Calculated properties

Hf4TiSnS12 (space group P-1)
functional: rev-vdW-DF2
unit cell volume: 394.4 Å³
number of formula units Z: 1